Simulation summary

GGA-PBEsol gives L12 Au3Pt a unit cell volume of 66.74 Å³ and a number of formula units Z of 1.
HSE predicts that Ga6N2P3As (P3m1) has a unit cell volume of 211.5 Å³ and a number of formula units Z of 1.